Calculated properties

triclinic Hf7 N8 (P-1), wavelength: 633, thickness: 10 | r²SCAN, for the best-conducting or the mean polarisation | energy ħω_pl of the lowest plasma resonance (highest-conductivity or mean polarisation): 2.60 eV
Ba3Pd2 (P-3m1) | r²SCAN, for the best-conducting or the mean polarisation (remark: above a zero of ε1 at 1.10 eV that is too damped to count) | energy ħω_pl of the lowest plasma resonance (highest-conductivity or mean polarisation): 6.21 eV
alpha-Pt$_{2}$Si | r²SCAN, for the best-conducting or the mean polarisation (remark: above a zero of ε1 at 3.58 eV that is too damped to count) | energy ħω_pl of the lowest plasma resonance (highest-conductivity or mean polarisation): 22.34 eV
tetragonal La4 N5 Ta1 (I4/m) | r²SCAN, for the best-conducting or the mean polarisation (remark: above a zero of ε1 at 1.37 eV that is too damped to count) | energy ħω_pl of the lowest plasma resonance (highest-conductivity or mean polarisation): 12.61 eV
trigonal Cu9 Ga2 Zn7 (P-31m) | r²SCAN, for the best-conducting or the mean polarisation | energy ħω_pl of the lowest plasma resonance (highest-conductivity or mean polarisation): 13.88 eV